{"formula": "Sr(AsF6)(BF4)", "sg": "Pnma, orthorhombic", "xc": "HSE06", "computed band gap Eg [eV]": 8.02}
{"formula": "CoAs2Te2O10", "sg": "P-1, triclinic", "xc": "HSE06", "computed band gap Eg [eV]": 3.51}
{"formula": "ordered ZnSn0.5Ge0.5P2", "sg": "I-4, tetragonal", "xc": "HSE06", "computed band gap Eg [eV]": 1.89}
{"formula": "NpI3", "sg": "P63/m", "xc": "HISS", "computed band gap Eg [eV]": 3.30}
{"formula": "CuNiAuO4", "sg": "Imma, orthorhombic", "xc": "HSE06", "computed band gap Eg [eV]": 0.00}
{"formula": "Cs2SeF2BrCl3", "sg": "Fmm2", "xc": "HSE06", "computed band gap Eg [eV]": 3.16}
{"formula": "CsMn2PdBr8", "sg": "P-1, triclinic", "xc": "r2SCAN+U+rVV10", "computed band gap Eg [eV]": 0.53}
{"formula": "C26H18N8O6", "sg": "P-1", "xc": "HSE06", "computed band gap Eg [eV]": 1.74}